Calculated properties

We ran r2SCAN+U, at the ground state's structure on stillwellite-type SrBPO5 and found that its estimated energy separation from the Ce³⁺ 5d state to the conduction band minimum is 1.89 eV.